Simulation summary

r2SCAN+U run on Li3CrO4 in #7 finished: energy separation between the spin-up and spin-down valence band maxima = 2.38 eV, width of the fully spin-polarized energy window above the CBM = 0.90 eV
r2SCAN+U run on Np(BF4)3 in #176 finished: energy separation between the spin-up and spin-down valence band maxima = 3.60 eV, width of the fully spin-polarized energy window above the CBM = 0.88 eV
r2SCAN+U+rVV10 run on Cr3SBr4Cl3 in P3m1 finished: energy separation between the spin-up and spin-down valence band maxima = 0.27 eV, width of the fully spin-polarized energy window above the CBM = 1.06 eV
r²SCAN run on Gd3YAl4O12 in #6 finished: energy separation between the spin-up and spin-down valence band maxima = 0.01 eV, width of the fully spin-polarized energy window above the CBM = 0.03 eV
r2SCAN+U run on rhodonite (MnSiO3) finished: energy separation between the spin-up and spin-down valence band maxima = 0.00 eV, width of the fully spin-polarized energy window above the CBM = 0.16 eV
r2SCAN+U run on CsInNpF6 in #149 finished: energy separation between the spin-up and spin-down valence band maxima = 0.34 eV, width of the fully spin-polarized energy window above the CBM = 0.24 eV
r2SCAN+U run on NaCuZr2F11 in #2 finished: energy separation between the spin-up and spin-down valence band maxima = 0.59 eV, width of the fully spin-polarized energy window above the CBM = 2.55 eV
r2SCAN+U run on Na2CoU2(C2O4)6·4H2O in #2 finished: energy separation between the spin-up and spin-down valence band maxima = 0.73 eV, width of the fully spin-polarized energy window above the CBM = 0.81 eV
r2SCAN+U run on Cs2Ca2NpO6 in C2/m finished: energy separation between the spin-up and spin-down valence band maxima = 0.12 eV, width of the fully spin-polarized energy window above the CBM = 0.16 eV
r2SCAN+U run on Na4Al3Cr(P2O7)4 in P1 finished: energy separation between the spin-up and spin-down valence band maxima = 0.60 eV, width of the fully spin-polarized energy window above the CBM = 0.82 eV
r2SCAN+U+rVV10 run on Rb3PbCr2Br9 in Cm finished: energy separation between the spin-up and spin-down valence band maxima = 1.66 eV, width of the fully spin-polarized energy window above the CBM = 1.97 eV
r²SCAN run on Na4CeNp3S8 in #166 finished: energy separation between the spin-up and spin-down valence band maxima = 2.34 eV, width of the fully spin-polarized energy window above the CBM = 0.52 eV
r2SCAN+U run on K2WF7 in #15 finished: energy separation between the spin-up and spin-down valence band maxima = 2.99 eV, width of the fully spin-polarized energy window above the CBM = 0.63 eV
r²SCAN run on CaVO(AsO4) in P21 finished: energy separation between the spin-up and spin-down valence band maxima = 3.33 eV, width of the fully spin-polarized energy window above the CBM = 0.44 eV